DFT results

Within r2SCAN meta-GGA, Ba2PtFeZn6 (Fm-3m) is found to have a unit cell volume (Z = 4) of 890.3 Å³.

In2Te5 (I4/m) was studied in SCAN, where its unit cell volume (14 atoms) equals 492.8 Å³.

Hg₅MgSe₂Te₄ (P3m1) was studied in MACE-MPA-0 (machine-learned potential), where its unit-cell volume (12 atoms) equals 416.4 Å³.

RbLiMoO₄ (P6₃) was studied in DFT (PBE), where its unit-cell volume equals 266.4 Å³ and its number of formula units Z equals 2.

Within mBEEF, Cs₂Sr₂PBi (P4mm) is found to have a conventional cell volume (Z = 1) of 271.4 Å³ and a volume per atom of 45.23 Å³.

Be₄TeO₇ (F-43m) was studied in PBE+D3(BJ), where its unit-cell volume (Z = 4) equals 443.2 Å³.

Within vdW-DF-cx, NiCr₂O₄ (Fd-3m) is found to have a cell volume (56 atoms) of 556.1 Å³.

chalcopyrite ZnGeP₂ was studied in r2SCAN meta-GGA, where its unit cell volume (Z = 4) equals 318.4 Å³.

Within HSE06 hybrid DFT, Rb₂AlH₅ (P4/mmm) is found to have a unit-cell volume (Z = 1) of 139.4 Å³.

BePbSSe (R3m) was studied in AM05 (remark: doubtful: it relaxed to a cell whose proportions differ from the given one's by over 8%), where its volume of the conventional unit cell (hexagonal axes, Z = 3) equals 270.5 Å³.

Within r2SCAN+D3(BJ), InGaSe₂ (P-6m2) is found to have a unit cell volume of 216.1 Å³ and a number of atoms in the cell of 8.

Sn₅Ge₁₀Pb (P3m1) was studied in MACE-MPA-0 (machine-learned potential), where its conventional cell volume (Z = 1) equals 448.1 Å³.

Sb₂GaP₃ (P-6m2) was studied in MACE-MPA-0 (machine-learned potential), where its unit cell volume (Z = 1) equals 154.8 Å³ and its volume per atom equals 25.79 Å³.

Within r2SCAN+U, Na₂CrReO₆ (Fm-3m) is found to have a unit cell volume (Z = 4) of 438.4 Å³.

(H3O)Br·2H2O (P1) was studied in r2SCAN+rVV10, where its unit cell volume (Z = 2) equals 225.3 Å³.

Within MACE-MPA-0 (machine-learned potential), SnC (P6₃mc) is found to have a unit cell volume of 193.8 Å³ and a number of atoms in the cell of 12.

RuAsP (Pmn2₁) was studied in BEEF-vdW, where its unit cell volume (Z = 2) equals 96.38 Å³.

Within r2SCAN meta-GGA, antiperovskite Ca₃SbN is found to have a conventional cell volume of 113.8 Å³, a number of atoms in the cell of 5 and a volume per atom of 22.77 Å³.

Within HSE06+D3(BJ), SiP (R3m) is found to have a unit cell volume (hexagonal axes) of 229.5 Å³ and a number of atoms in the cell of 12.

rock-salt LiBr (Fm-3m) was studied in HSE06+D3, where its cell volume (8 atoms) equals 152.2 Å³ and its volume per atom equals 19.03 Å³.

Within DFT (PBEsol), Li₄Ga₄SiGe₃ (P-43m) is found to have a cell volume of 209.8 Å³ and a number of formula units Z of 1.

Within r2SCAN meta-GGA, LiZrSe₂ (P-3m1) is found to have a unit-cell volume of 80.92 Å³, a number of atoms in the cell of 4 and a volume per atom of 20.23 Å³.

Within r2SCAN+rVV10, KLiHfS3 (Cmcm) is found to have a conventional cell volume (24 atoms) of 509.0 Å³.

Ti₃ZnCo₂ (P4/mmm) was studied in HSE06 hybrid DFT, where its unit cell volume equals 81.33 Å³ and its number of formula units Z equals 1.